Calculated properties

Calculations on LaIr2Zn2 [I4/mmm] with MACE-MPA-0 (machine-learned potential) yield a unit cell volume (10 atoms) of 189.7 Å³.

Calculations on MgHgS2 [P3m1] with MACE-MPA-0+D3(BJ) (machine-learned potential) yield a unit cell volume of 96.73 Å³ and a number of formula units Z of 1.

Calculations on Zr3PdNiCuAl3 [P-6] with MACE-MPA-0 (machine-learned potential) yield a unit cell volume (9 atoms) of 151.8 Å³.

With DFT (PBEsol), we obtain for ScSi2TaO8 [I-4m2] a unit cell volume of 249.1 Å³, a number of formula units Z of 2 and a volume per atom of 10.38 Å³.

Calculations on YNiC2 [Amm2] with RPBE yield a unit cell volume of 100.2 Å³ and a number of formula units Z of 2.

Calculations on La3RuTl [P63/m] with r2SCAN meta-GGA yield a unit cell volume (Z = 2) of 303.6 Å³.

With DFT (PBEsol), we obtain for InAl2As2Sb [I-4m2] a unit cell volume (Z = 2) of 320.3 Å³.

With r2SCAN meta-GGA, we obtain for Na [Im-3m] a unit cell volume (2 atoms) of 75.47 Å³ and a volume per atom of 37.73 Å³.

With r2SCAN meta-GGA, we obtain for CoCuGa3 [P3m1] a unit cell volume (5 atoms) of 69.80 Å³.

With r2SCAN meta-GGA, we obtain for TeS7 [Cm] a unit cell volume of 502.9 Å³ and a number of atoms in the cell of 16.

With HSE06+D3, we obtain for Bi2OS2 [P4/nmm] a unit cell volume of 208.3 Å³ and a number of formula units Z of 2.

Calculations on In6AlAsSb6 [Imm2] with DFT (PBEsol) yield a unit cell volume of 916.9 Å³, a number of formula units Z of 2 and a volume per atom of 32.75 Å³.

With Stillinger-Weber (force field), we obtain for Hg4S3Se [P3m1] a unit cell volume (8 atoms) of 206.6 Å³.

Calculations on CaLa2Co2 [C2/c] with DFT (PBE) yield a unit cell volume of 533.0 Å³, a number of atoms in the cell of 20 and a volume per atom of 26.65 Å³.

Calculations on Ti2C [P-3m1] with r2SCAN meta-GGA yield a unit cell volume (3 atoms) of 39.84 Å³.

Calculations on HfMn3RuRh3 [R-3m] with r2SCAN meta-GGA yield a unit cell volume (hexagonal axes) of 352.3 Å³, a number of formula units Z of 3 and a volume per atom of 14.68 Å³.